First-principles data

SiS2 (space group P3221) | HSE06 hybrid DFT | softest optical mode frequency at q = 0 (negative if unstable) 59.76 cm^-1
HfNCl (space group Pmmn) | rev-vdW-DF2 | softest optical mode frequency at q = 0 (negative if unstable) 85.16 cm^-1 | mean κ_lat (T = 300 K) 13.92 W/m·K | isotopically pure lattice thermal conductivity κ_pure at 300 K, averaged over x, y and z 14.22 W/m·K
NaAcSbH (space group P-6m2), +2% uniaxial strain along [0001], other dimensions held | SevenNet-l3i5+D3(BJ) (machine-learned potential) | softest optical mode frequency at q = 0 (negative if unstable) 26.54 cm^-1
hexagonal Mg3BN3 (space group #176) | r2SCAN meta-GGA | softest optical mode frequency at q = 0 (negative if unstable) 234.5 cm^-1 | mean κ_lat (T = 300 K) 13.93 W/m·K | lattice thermal conductivity κ_⊥ (normal to c) at 300 K 13.96 W/m·K | isotopically pure lattice thermal conductivity κ_pure at 300 K, averaged over x, y and z 14.35 W/m·K
Ag2CO3 (space group P21/m), +2.25% shear strain between [001] and [010] | HISS | softest optical mode frequency at q = 0 (negative if unstable) 19.88 cm^-1
trigonal Zr2SnS6 (zirconium tin sulfide) (space group #164) | rVV10 | softest optical mode frequency at q = 0 (negative if unstable) 24.10 cm^-1
vacancy-ordered double perovskite Cs2SnCl6 | DFT (PBEsol) | softest optical mode frequency at q = 0 (negative if unstable) 46.28 cm^-1
rhombohedral Cu-In compound Cu3In4 (space group #166) | DFT (PBEsol) | softest optical mode frequency at q = 0 (negative if unstable) 43.05 cm^-1